Simulation summary

With DFT-r2SCAN, we obtain for SrTi(BO3)2 [R-3] a shear modulus of elasticity of 54.2 GPa, an elastic modulus (E) of 141 GPa, a ν of 0.30, a crystal density of 3.73 g/cm³, a bulk modulus B of 108 GPa and a Ranganathan–Ostoja-Starzewski anisotropy index of 2.8.